compound  space group  theory  result
V4ZnC3  #194  DFT-PBEsol  conventional cell volume (16 atoms) 162.8 Å³
Na2Li2CaP2  #166  WC  volume of the conventional unit cell (hexagonal axes, 21 atoms) 409.1 Å³
MgAgF4  #14  DFT (LDA)  unit cell volume 136.6 Å³; number of atoms in the cell 12
silica  #19  DFT-PBEsol  volume of the conventional unit cell (12 atoms) 179.1 Å³
Nb4Pt  #12  DFT-PBEsol  unit cell volume 168.3 Å³; number of atoms in the cell 10
TcIr  #187  DFT (r2SCAN)  unit cell volume 28.18 Å³; number of atoms in the cell 2
ZrAsF  #3  r2SCAN+rVV10  conventional cell volume 1218 Å³; number of atoms in the cell 72; volume per atom 16.91 Å³
Hf3P4  #12  r2SCAN+rVV10  volume of the unit cell 253.5 Å³; number of atoms in the cell 14